Zn2SnSiAs4 (space group I-42m); r²SCAN; highest polar longitudinal optical phonon frequency 413 1/cm
Ca(OH)Cl (calcium hydroxychloride) (space group P6_3mc); r²SCAN; highest polar longitudinal optical phonon frequency 3752 1/cm
Rb2MnCl6 (space group Fm-3m); r²SCAN+U+rVV10 and HSE06; highest polar longitudinal optical phonon frequency 369 1/cm
MgSe (magnesium selenide) (space group R3m); r²SCAN and r²SCAN+rVV10; highest polar longitudinal optical phonon frequency 346 1/cm